Calculations on a vacancy on the N sublattice (V_N) in GaAlN2 (gallium aluminum nitride) (space group Pmc2_1, No. 26) (site 2b at 0.5 0.34 0.87) with r²SCAN with HSE06 band edges (remark: further charges may be stable) yield an emission width at 300 K (electron capture at charge +2) of 0.60 eV.
Calculations on TiCoNiSn intermetallic (space group F-43m, No. 216) with r²SCAN yield a largest spin moment within a sphere of 1.45 μB.
Calculations on Ti2GeSiO8 (space group I-4, No. 82) with SevenNet-0 (machine-learned potential) yield a bulk modulus of 199 GPa.
Calculations on a substitutional Sn impurity at the Au site (Sn_Au) in purple gold (AuAl2) (12.5% Sn) with r²SCAN+D3(BJ)-ATM yield a density of states within about 0.4 eV of the Fermi level of 0.218 states/eV per atom.
Calculations on LaCuIn intermetallic (space group P-62m, No. 189) with r²SCAN yield a highest mode slope of 4.7 cm-1/GPa, a highest mode Gruneisen parameter of 1.90, a least Gruneisen parameter of modes from 50 cm-1 of 1.0 and a bulk modulus of 66 GPa.
Calculations on CaAg2F8 (calcium silver fluoride) (space group P4/mcc, No. 124) with r²SCAN yield a nearest neighbours (Ag–F) of 1.92 Å and a nearest neighbours (Ca–F) of 2.35 Å.
Calculations on SrRh3Sn2 (space group P6/mmm) with r²SCAN yield a nearest neighbours (Rh–Sn) of 2.64 Å and a nearest neighbours (Sr–Sn) of 3.42 Å.
With r²SCAN+U, we obtain for BaMnF4 (barium manganese fluoride) (space group Cmc2_1, No. 36) a vibrational free energy (50 K) of 38 meV/atom, a vibrational free energy (100 K) of 35 meV/atom, a vibrational free energy (200 K) of 18 meV/atom, a vibrational free energy (298 K) of -9 meV/atom, a vibrational free energy (600 K) of -133 meV/atom and a vibrational free energy (1000 K) of -355 meV/atom.
With r²SCAN+rVV10, we obtain for the (112) surface of PrAuSb2 (space group P4/nmm) (ending in Sb over Pr2Au2Sb2) a work function of 4.3 eV.
With r²SCAN+rVV10, we obtain for a (100) slab of LaSe2 (lanthanum selenide) (space group P2_1/c, No. 14) (top layer Se, then La) an outer atoms move out from slab middle (Se) of 0.07 Å.
With r²SCAN+rVV10, we obtain for C5H4CaN2O5 (space group P2_1/c, No. 14) a bulk modulus of 46 GPa.
With r²SCAN, we obtain for MnZn3Se4 (manganese zinc selenide) (space group P-43m, No. 215) a hole mass (harmonic mean over directions) of 0.452 m_e, a highest zone-centre vibration of the computed cell of 254.4 cm⁻¹ and a largest spin moment on one atom of 4.261 μB.
Calculations on Hf2Cr3Al intermetallic (space group R-3m, No. 166) with r²SCAN yield a largest spin moment within a sphere of 2.69 μB.
With HSE06 + SOC, we obtain for electrons in CaZn(AsO4)(OH) (space group P212121) a highest power factor over relaxation time (300 K) of 2.7 ×10¹⁰ W/(m K² s), a highest power factor over relaxation time (600 K) of 7.4 ×10¹⁰ W/(m K² s) and a highest power factor over relaxation time (900 K) of 13 ×10¹⁰ W/(m K² s).
With r²SCAN+rVV10, we obtain for C8H8N2OS (space group P-1) a distance to the next valence band of 0.22 eV.
Calculations on ZrNi2 intermetallic (space group Cmcm, No. 63) with r²SCAN yield a plasma frequency of 3.68 eV, a rms Fermi velocity of 2.97 ×10⁵ m/s, a resistivity times mean free path of 12.3 ×10⁻¹⁶ Ω m², a lowest plasma frequency of 2.95 eV, a highest plasma frequency of 4.05 eV and a resistivity times mean free path along best axis of 9.40 ×10⁻¹⁶ Ω m².
Calculations on electron carriers in CaGe(BO3)2 (space group R-3, No. 148) with r²SCAN + SOC yield a Seebeck coefficient at 900 K (doping 1e+18 per cm³) of -704 μV/K, a Seebeck coefficient at 900 K (doping 1e+19 per cm³) of -506 μV/K, a Seebeck coefficient at 900 K (doping 1e+20 per cm³) of -309 μV/K and a Seebeck coefficient at 900 K (doping 1e+21 per cm³) of -121 μV/K.
With r²SCAN+rVV10, we obtain for TaWTe4 (space group Pmn21) a states at Fermi level with spin-orbit coupling of 0.36 per eV per atom.
Calculations on RuBr3 (ruthenium bromide) (space group P6_3/mcm, No. 193) with r²SCAN+rVV10 (remark: without LO-TO splitting) yield a highest zone-center phonon of 243 cm⁻¹.
With r²SCAN+rVV10, we obtain for a NaCl-type TbAs (100)/mullite-type Bi2Al4O9 (100) junction a shortest distance across of 3.21 Å and an interface dipole of -0.0785 eV.
Calculations on LiLa2AsO6 (space group C2/m) with r²SCAN yield an electron mass (along b) of 0.76 m_e, an electron mass (at 7° from the normal to the bc plane) of 0.77 m_e and an electron mass (at 7° from c) of 0.94 m_e.
With r²SCAN, we obtain for SrYAuSi3 (strontium yttrium gold silicide) (space group Fmmm, No. 69) a colour CIELAB (L*) of 74, a colour CIELAB (a*) of -4, a colour CIELAB (b*) of 4 and a colour CIELAB (C*) of 6.
Calculations on Co2AuTe4 (space group Fd-3m) with HSE yield a calculated band gap with spin-orbit coupling of 0.00 eV.
With r²SCAN, we obtain for pyrite-type MgO2 an electron density of states mass of 15 m_e, an effective density of conduction states at 300 K of 1.4e+21 per cm³, a distance to the next conduction band of 0.00 eV, a hole mass of 4.0 m_e, a hole density of states mass of 9.0 m_e and an effective density of valence states at 300 K of 6.8e+20 per cm³.